DFT results

Calculations on cubic Laves phase ScCo2 with r2SCANh (remark: in its own antiferromagnetic order) yield a net moment m per formula unit of 0.00 Bohr magnetons.